Computed values

VMoTe4 (P-6m2, hexagonal)
functional: r2SCAN+rVV10
unit-cell parameter a: 3.572 Å
length of lattice vector c: 14.07 Å
ρ: 7.021 g/cm^3
mean nearest-neighbour (NN) spacing: 2.713 Å
smallest first-neighbour distance of tellurium: 2.700 Å
longest Te–X distance (X = first-shell neighbor): 2.727 Å

SnVS4 (Imma, orthorhombic), neutral vacant vanadium site (Va_V), calculated in a cell of 36 atoms
functional: r2SCAN meta-GGA
net spin magnetisation per cell: 0.998 μ_B
max. atomic spin moment m_s: 0.916 μ_B

Sc3BSb (Pm-3m, cubic), 121Sb nuclear gamma resonance (NGR) spectrum
functional: r2SCAN meta-GGA
Sb Mössbauer isomer shift with respect to InSb: 1.83 mm/s
Mössbauer quadrupole coupling of antimony: 0.00 mm/s

C16H16CdO10S (C2, monoclinic)
functional: HSE06 hybrid DFT
computed smallest valence-to-conduction band separation at the same k-point: 4.60 eV
computed electronic band gap E_g with SOC included: 4.60 eV

monoclinic HfO2 (P21/c), Ba on Hf's site next to In on Hf's site
functional: HSE06 hybrid DFT
pair binding energy for Ba_Hf′′ + In_Hf′ ⇌ (Ba_Hf-In_Hf)′′′ (> 0 is attractive): -0.12 eV

PaLiRbS3 (Cmcm, orthorhombic)
functional: r2SCAN+rVV10
ΔE_f: -1.78 eV atom⁻¹

BaPb4Se5 (I4/m)
functional: HSE06 hybrid DFT
computed smallest valence-to-conduction band separation at the same k-point: 1.65 eV

KRbSbF5 (Cmcm, orthorhombic)
functional: r2SCAN+rVV10
bulk modulus K: 29 GPa

Ti2BaO5 (C2, monoclinic)
functional: r2SCAN meta-GGA
remark: signs depend on the cell's orientation
ionic contribution to the Pockels coefficient r43: -10.2 pm/V
ionic contribution to the Pockels coefficient r22: -8.14 pm/V
ionic contribution to the Pockels coefficient r61: -3.06 pm/V
ionic contribution to the Pockels coefficient r41: -2.83 pm/V
ionic contribution to the Pockels coefficient r12: -2.37 pm/V
ionic contribution to the Pockels coefficient r32: -2.17 pm/V

Pnma YScO3(100) on P42/mnm RuO2(100)
functional: r2SCAN+rVV10
remark: this method missed its lab check
bulk static dielectric constant of the film material along the film normal: 20.6
bulk ε_∞ of the film material along the surface normal: 4.44

BiTi4Hf4AsSb2 (Amm2, orthorhombic)
functional: OFR2
density of states N(E) averaged over approximately E_F ± 0.4 eV: 0.647 states/eV per atom

IrPtO4 (P2/m, monoclinic)
functional: r2SCAN meta-GGA
magnetization M: 0.00 μB/atom